Computed values

* AlMoO3 in R32: r²SCAN+U unit cell volume (hexagonal axes) 309.9 Å³, number of atoms in the cell 30
* CoNiSi2 in Pmn2_1: PW91 cell volume V (8 atoms) 96.62 Å³, volume per atom 12.08 Å³
* AuTe2Br in P1: rVV10 unit cell volume 124.9 Å³, number of atoms in the cell 4, volume per atom 31.22 Å³
* Re2RuZn2P3 in Pm: r²SCAN+rVV10 volume of the conventional unit cell (80 atoms) 1141 Å³, volume per atom 14.26 Å³
* Cr2Ir3 in P-3m1: r²SCAN unit cell volume (Z = 1) 69.05 Å³
* Ta2GeC in P6_3/mmc: WC unit cell volume (8 atoms) 112.6 Å³
* Hf2Mo2CN in Cmmm: PET-OMat-S (machine-learned potential) unit cell volume 169.4 Å³, number of atoms in the cell 12
* NaScPd2 in P4/mmm: PET-OMAD-S (machine-learned potential) volume of the unit cell 73.41 Å³, number of atoms in the cell 4, volume per atom 18.35 Å³
* ScInO in R-3m: MACE-MPA-0 (machine-learned potential) volume of the unit cell (hexagonal axes, 18 atoms) 334.1 Å³
* CaSc2MgZn4 in R-3m: r²SCAN cell volume (hexagonal axes) 464.4 Å³, number of atoms in the cell 24
* SrBa2F6 in P-3m1: revPBE+D3(BJ) unit cell volume (9 atoms) 175.1 Å³
* Cu2SiSe3 in Cc: HSEsol unit cell volume 486.7 Å³, number of formula units Z 4
* SnGe in P63mc: PET-OMAD-S (machine-learned potential) conventional cell volume 114.0 Å³, number of formula units Z 2
* B1 CsBr: PET-OMAD-S (machine-learned potential) volume of the unit cell 371.4 Å³, number of formula units Z 4
* CdBe4Au3 in R3: MACE-MPA-0 (machine-learned potential) conventional cell volume (hexagonal axes) 319.0 Å³, number of atoms in the cell 24, volume per atom 13.29 Å³
* Zr2NbWC4 in P-1: GGA-PBEsol volume of the conventional unit cell 92.22 Å³, number of formula units Z 1, volume per atom 11.53 Å³
* Co6Cu in R-3m: EAM (force field) volume of the unit cell (hexagonal axes) 236.3 Å³, number of formula units Z 3
* Sr7SiN6 in Pbcn: r²SCAN cell volume V 1025 Å³, number of atoms in the cell 56
* Ti6IrGa in Pm-3: r²SCAN unit cell volume (Z = 1) 127.7 Å³
* Sn4S7Se in Cm: PBE+D3(BJ) cell volume V (24 atoms) 550.3 Å³
* Cu2ZnSiS4 in Pmn2_1: optB88-vdW unit cell volume (Z = 2) 294.2 Å³
* Ag3CuBr4 in P-43m: r²SCAN+rVV10 unit cell volume (8 atoms) 220.7 Å³
* Ag2TiInO4 in C2/m: GGA-PBEsol (remark: not the ground state) unit cell volume 215.5 Å³, number of formula units Z 2
* LaPdSiN in P4/nmm: r²SCAN unit-cell volume (Z = 2) 133.9 Å³
* C11H24BrNO2 in P-1: r²SCAN+rVV10 unit cell volume (78 atoms) 659.1 Å³
* Y2Ni3MnGe4 in P-4m2: MACE-MPA-0 (machine-learned potential) unit cell volume 166.0 Å³, number of atoms in the cell 10
* Ti2Ru2Si in P3m1: r²SCAN cell volume (Z = 12) 832.8 Å³
* HfSi2Ge3N8 in C2/m: GGA-PBEsol unit cell volume (28 atoms) 279.8 Å³, volume per atom 9.993 Å³
* RaO in F-43m: r²SCAN+rVV10 volume of the unit cell (8 atoms) 224.3 Å³
* Fr2PdF5 in P4/mmm: GGA-PBEsol volume of the unit cell 180.5 Å³, number of atoms in the cell 8
* RbFe2Te3 in Cmcm: GGA-PBE cell volume (24 atoms) 777.4 Å³
* Li3AgAl4O8 in R-3m: HSE conventional cell volume (hexagonal axes, 48 atoms) 483.3 Å³, volume per atom 10.07 Å³